| Formula | Space group | Functional | Cell volume V [Å³] | Number of atoms in the cell |
|---|---|---|---|---|
| ZrTiB | Cm | mBEEF | 178.5 | 12 |